crystal & symmetry & case & theory & remark & result \\
\hline
BaTeO3 & P21/m & interstitial Ba & r2SCAN with HSE06 band edges & further charges may be stable & number of unpaired spins in charge state +2 0.00; number of unpaired spins in charge state +1 1 \\
ZnIrCl$_5$ & C2/c, No. 15 & treated as non-magnetic & r2SCAN+U+rVV10 & - & volume 21.4 A^3/atom \\
ZnCN$_2$ & I-42d, No. 122 & temp. 300 K & DFT (r2SCAN) & - & median free path of the heat carriers 45 nm; median group speed of heat-conducting phonon modes 2.4 km/s; median τ$_{ph}$ (heat carriers) 18 ps \\
Sr2ScGaO5 & Ima2 & Mg on Ga's site, in the growth that favours it most & r2SCAN with HSE06 band edges & further charges may be stable & defect formation energy ΔH$_D$,q (q = +1, E$_F$ = E$_V$) 1.88 eV; defect formation energy ΔH$_D$,q (q = -1, E$_F$ = E$_V$) 1.83 eV \\
SrAgGa & Pnma, No. 62 & - & DFT (r2SCAN) & - & volume-normalized absorption cross section of a small nanosphere in water (400–700 nm) 24 μm²/μm³; volume-normalized absorption cross section of a small nanosphere in water (700–1350 nm) 7.1 μm²/μm³ \\
ScHfNi$_2$Al$_4$ & Amm2, No. 38 & - & DFT (r2SCAN) & - & ω$_p$ 3.36 eV; rms Fermi velocity ⟨v_F²⟩^(1/2) 5.23 ×10⁵ m/s; bulk resistivity × electron mean free path 24.7 ×10⁻¹⁶ Ω m²; min. plasma freq. 1.73 eV; max. plasma freq. 4.03 eV; best-axis ρλ 17.3 ×10⁻¹⁶ Ω m² \\
LiMn$_5$CoP$_4$ & Amm2, No. 38 & - & hybrid DFT (HSE06) & - & computed E$_{gap}$ 0.00 eV \\
TaMo15 & Pm-3m & +1.5% biaxial strain in the (001) plane, other dimensions held & DFT (r2SCAN) & doubtful & E(ε) − E(0) 14.20 meV atom⁻¹ \\
SrPdBN & P4/nmm & - & DFT (r2SCAN) & - & ρλ product along the least favorable axis 345 ×10⁻¹⁶ Ω m² \\
YCu$_2$Al$_2$ & I4/mmm, No. 139 & - & DFT (r2SCAN) & - & R at λ = 450 nm 50 %; R at λ = 550 nm 48 %; R at λ = 633 nm 54 %; R at λ = 650 nm 56 % \\
Sc$_2$InS & R-3m, No. 166 & - & DFT (r2SCAN) & - & free-carrier plasma frequency 3.8 eV; root-mean-square Fermi velocity 0.48 ×10⁶ m/s; DOS at E$_F$ summed over both spin channels 0.49 per eV per atom; electron-phonon coupling parameter λ$_{ep}$ 0.32; transport electron-phonon coupling constant 0.37; energy below which phonons contribute 50% of the transport coupling constant λ$_{tr}$ 14 meV \\
C$_{12}$H$_{10}$N$_2$S$_6$ & P-1, No. 2 & - & r2SCAN+rVV10 & - & valence-band separation E$_{v1}$ − E$_{v2}$ 0.37 eV \\
Ba$_3$HfNb$_4$O$_{15}$ & P4bm, No. 100 & - & DFT (r2SCAN) & - & distance between the nearest niobium and oxygen atoms 1.86 Å; distance between the nearest hafnium and oxygen atoms 2.03 Å; distance between the nearest barium and oxygen atoms 2.75 Å \\
Dy$_2$Pd$_2$In & P4/mbm, No. 127 & - & DFT (r2SCAN) & - & mean atoms-in-molecules (AIM) basin volume for Dy 16.7 Å³; mean atoms-in-molecules (AIM) basin volume for Pd 24.0 Å³; mean atoms-in-molecules (AIM) basin volume for In 27.1 Å³ \\
Ba$_2$Mn(PO$_4$)$_2$ & P2$_1$/c, No. 14 & - & r2SCAN+U & - & elastic modulus c$_{46}$ 5.4 GPa \\
Heusler NbRu$_2$Al & - & uniaxially strained by +0.5% along [111] & DFT (r2SCAN) & - & lowest zone-center optical phonon frequency (negative if imaginary) 201.8 cm⁻¹ \\
CuBe$_2$GaTe$_4$ & I-42m, No. 121 & (102) face & the study of adsorption in HSE06 (starting from r2SCAN's structures) & at this coverage & H adsorption energy (HSE06) 0.51 eV \\
Ca$_8$AuIn$_2$ & C2/m, No. 12 & - & DFT (r2SCAN) & - & incompressibility 28 GPa \\
LiAgGa$_2$Se$_4$ & I-4, No. 82 & - & DFT-PBEsol & without LO-TO splitting & highest phonon wavenumber at q = 0 (without LO–TO splitting) 338 cm⁻¹ \\
Er$_2$CuGe$_4$O$_{12}$ & P-1, No. 2 & - & r2SCAN+U & - & Cu site magnetic moment without 4f moments 0.74 Bohr magnetons \\
YAl$_3$N$_4$ & Cm, No. 8 & interstitial H atom & r2SCAN with HSE06 band edges & further charges may be stable & (+/-) CTL above the VBM 2.99 eV; (+/-) CTL below the CBM 0.72 eV \\
Mg$_3$Rh$_2$P$_2$ & Pbcm, No. 57 & - & DFT (r2SCAN) & - & ΔE$_f$ -0.78 eV per atom \\
Li$_3$LaSb$_2$ & P-3m1, No. 164 & - & DFT (r2SCAN) & - & computed E$_{gap}$ 0.46 eV \\
CaAu$_4$Ge & Pmma, No. 51 & - & DFT (r2SCAN) & - & volume-normalized absorption cross section of a small nanosphere in water (400–700 nm) 19 μm²/μm³; volume-normalized absorption cross section of a small nanosphere in water (700–1350 nm) 5.1 μm²/μm³ \\
Ga$_2$InN$_2$As & P3m1, No. 156 & - & r2SCAN+D3(BJ) & - & volume 16.2 A^3/atom \\
BAs & - & Ni migration by the interstitial mechanism, zinc-blende, charge 0 & DFT (r2SCAN) & this method missed its lab check & migration energy barrier for 3D percolation 1.08 eV \\
CsIBr2 & R-3m & (11-20) surface, 16.1 Å film & DFT (r2SCAN) & - & surface energy per unit area 0.09 J m-2 \\
YInSe$_2$ & R-3m, No. 166 & conduction electrons & r2SCAN + spin-orbit coupling & The undoped crystal's own electrons and holes change the coefficient by 10 μV/K or more up to 10¹⁸ per cm³ at 900 K, and the second set's often at heavier doping and lower temperature too. Those values hang on the gap, and on giving electrons and holes the same relaxation time. r2SCAN usually makes a gap too narrow. HSE06 gives these bands a gap of 1.15 eV & maximum power factor divided by relaxation time at room temperature 27 ×10¹⁰ W/(m K² s); maximum power factor divided by relaxation time at 600 K 66 ×10¹⁰ W/(m K² s); maximum power factor divided by relaxation time at 900 K 110 ×10¹⁰ W/(m K² s) \\
SrCa2Se3 & P-3m1 & - & r2SCAN + spin-orbit coupling & - & spin-orbit splitting energy Δ$_0$ of the valence band 0.40 eV; valence-band spin-splitting energy 0.00 meV; spin-splitting parameter α of the valence band 0.00 eV Å; conduction-band spin splitting 0.00 meV; conduction-band spin-splitting coefficient α 0.00 eV Å \\
KCe$_2$PaO$_6$(O$_2$) & P2/m, No. 10 & - & hybrid DFT (HSE06) & - & computed E$_{gap}$ 2.87 eV \\
BaV$_{13}$O$_{18}$ & P1, No. 1 & - & r2SCAN+U & - & crystal density 5.22 g/cm³; energy above the convex hull of competing phases 2 meV atom⁻¹ \\
Y$_3$Co$_6$Ge$_5$ & Pmmn, No. 59 & - & DFT (r2SCAN) & - & Ge 4p orbital occupancy per atom 3.1; occupied Ge 4p band centre relative to E$_F$ -3.34 eV \\